Simulation summary

| Compound | Symmetry | System | Theory | Remark | Result |
|---|---|---|---|---|---|
| Sn2Bi2Po5 | P-3m1 | - | r²SCAN+rVV10 | - | D(E_F) with spin-orbit interaction 0.09 per eV per atom |
| monoclinic potassium cerium yttrium selenide (K₂CeYSe₄) | No. 10 | - | r²SCAN+rVV10 | - | K/μ 1.58; longitudinal sound velocity v_L 4.09 km/s; transverse acoustic velocity 2.40 km/s; mean sound velocity v_m 2.66 km/s; θ_D 255 K; glass limit of κ_lat 0.51 W/mK |
| monoclinic chromium niobium selenide (CrNbSe₄) | No. 10 | - | r²SCAN+rVV10 | metallic, and in good metals electrons carry most of the heat | K/μ 1.81; longitudinal sound velocity v_L 3.24 km/s; transverse acoustic velocity 1.83 km/s; mean sound velocity v_m 2.03 km/s; θ_D 215 K; glass limit of κ_lat 0.48 W/mK |
| trigonal intermetallic Sc₃YAl₈ | No. 156 | - | PBEsol | - | minimum optical phonon frequency ω_min at the Γ point (imaginary modes negative) 135.7 cm^-1; basal-plane ρ_e-ph at room temperature 23.82 uOhm cm; ρ_c (phonon-limited, 300 K) 20.49 uOhm cm; EPC constant λ 0.269; electron mean free path at room temperature 7.408 nm |
| CaBi2O4 | Imma | electrons | HSE06 + spin-orbit coupling | - | thermopower at room temperature for a doping level of 1e+18 cm⁻³ -547 μV K⁻¹; thermopower at room temperature for a doping level of 1e+19 cm⁻³ -351 μV K⁻¹; thermopower at room temperature for a doping level of 1e+20 cm⁻³ -174 μV K⁻¹; thermopower at room temperature for a doping level of 1e+21 cm⁻³ -53 μV K⁻¹ |
| monoclinic mercury zinc sulfide (HgZn₂S₃) | No. 4 | (1 1 0) surface plane, 7.6 Å film | HSE06 | - | surface electron affinity 3.82 eV |
| orthorhombic intermetallic Ag₄Zn₈In | No. 25 | - | r2SCAN | - | Ag 4d partial density of states at the Fermi level per eV per Ag atom 0.038; Zn 3d partial density of states at the Fermi level per eV per Zn atom 0.005; In 5s partial density of states at the Fermi level per eV per In atom 0.11; In 5p partial density of states at the Fermi level per eV per In atom 0.34 |
| CoPO4 | Pnma | - | r²SCAN+U | - | bulk elastic modulus 64 GPa |